First-principles data

crystal; symmetry; theory; cell volume V (Z = 2) [Å³]; volume per atom [Å³]
wolframite-type ScNbO4; P2/c; MACE-MPA-0 (machine-learned potential); 144.8; 12.07